[r2SCAN meta-GGA] InGaAl₂Bi₃As (Pmm2, no. 25): M_tot = 0.00 μB per formula unit
[r2SCAN+U] Ni2CrVO6 (R3): total magnetic moment = 1.0 μB/formula unit
[HSE06+D3] InIO5 (C2/c): total spin moment = 0.00 μB per formula unit
[DFT (PBEsol)] CoAu₅In₂ (Pm, no. 6) (remark: another spin order may be lower): total magnetic moment per formula unit = 1.28 μB
[DFT (PBE)] Cs2CdBr4 (P21/m): net moment per formula unit = 0.00 μB
[HSE06 hybrid DFT] ThHgAsP (R3m): M_tot = 0.00 μB per formula unit
[r2SCAN meta-GGA] AcOF (F4̄3m, no. 216): total spin moment per formula unit = 0.00 μB
[r2SCAN meta-GGA] TiCuSi (Pnma, no. 62): net moment m per formula unit = 0.00 Bohr magnetons